Calculated properties

rock-salt scandium bismuthide was studied in r2SCAN, where its ΔE_f equals -0.84 eV/atom.
Within r2SCAN, ordered Ba₀.₇₅Ca₀.₂₅ in #25 is found to have a ΔE_f of 0.04 eV/atom.
Within r2SCAN, FeThN₂ in #123 is found to have a ΔE_f of -1.16 eV/atom.
Within HSE06, LaAu in #62 is found to have a ΔE_f of -0.84 eV/atom.
Mg₂IrPd in #123 was studied in r2SCAN, where its ΔE_f equals -0.55 eV/atom.
Within TM, CuWS2Se2 in P-3m1 (remark: doubtful: it includes the strain energy of another functional's geometry) is found to have a ΔE_f of -0.08 eV/atom.
CsNaAsH in P3m1 was studied in PBEsol, where its ΔE_f equals -0.36 eV/atom.
Within r2SCAN+U, Ni₄VO₄(PO₄)F₂ in #14 is found to have a ΔE_f of -1.99 eV/atom.
Sr₂Pt₇O₁₈ in #2 was studied in r2SCAN, where its ΔE_f equals -1.02 eV/atom.
Be₄CdS₅ in #156 was studied in HSE06, where its ΔE_f equals -0.98 eV/atom.
Pu3SnH in Pm-3m was studied in r2SCAN, where its ΔE_f equals -0.63 eV/atom.
GaAl₄As₃Bi₂ in #160 was studied in r2SCAN+SOC (remark: doubtful: it includes the strain energy of another functional's geometry), where its ΔE_f equals -0.28 eV/atom.